Task: estimate the PBEsol+DMFT result for a (100) thin film of CoSe<sub>2</sub> (cobalt diselenide) (thickness of about 9 Å, with substitution of the outermost Se by Te).
Answer: linear specific heat coefficient γ 6.708 mJ/(mol K²)

Q: What does PBEsol+DMFT give for OTiZr<sub>3</sub> [Pm-3m]?
A: The linear specific heat coefficient γ is 11.145 mJ/(mol K²).

Task: estimate the PBEsol+DMFT result for CsSe<sub>2</sub>Ti [C2/c] (-3% biaxial strain in (100), no Poisson relaxation).
Answer: linear specific heat coefficient γ 20.536 mJ/(mol K²)

Q: What does PBEsol+DMFT give for SrCoAl6 [P4/mmm]?
A: The linear specific heat coefficient γ is 9.320 mJ/(mol K²).

Task: estimate the PBEsol+DMFT result for the (11-20) Al<sub>3</sub>CuNi<sub>3</sub> surface [R3m] (5.3 Å thin film).
Answer: linear specific heat coefficient γ 35.133 mJ/(mol K²)

Q: What does PBEsol+DMFT give for Hf<sub>3</sub>MnN [Cmcm]?
A: The linear specific heat coefficient γ is 11.675 mJ/(mol K²).

Task: estimate the PBEsol+DMFT result for BCFeHf [P4/nmm] (remark: not the ground state).
Answer: linear specific heat coefficient γ 12.364 mJ/(mol K²)

Task: estimate the PBEsol+DMFT result for NiScSn [P6<sub>3</sub>mc].
Answer: linear specific heat coefficient γ 9.159 mJ/(mol K²)

Q: What does PBEsol+DMFT give for Mn<sub>2</sub>Sc<sub>2</sub>Ta [Cmmm]?
A: The linear specific heat coefficient γ is 22.115 mJ/(mol K²).

Task: estimate the PBEsol+DMFT result for CoGeW [P-62m].
Answer: linear specific heat coefficient γ 13.818 mJ/(mol K²)

Task: estimate the PBEsol+DMFT result for Co<sub>3</sub>Mo<sub>2</sub>Pt [P-6m2].
Answer: linear specific heat coefficient γ 41.712 mJ/(mol K²)

Task: estimate the PBEsol+DMFT result for C<sub>3</sub>S<sub>2</sub>Ti<sub>6</sub> [C2/m].
Answer: linear specific heat coefficient γ 12.27 mJ/(mol K²)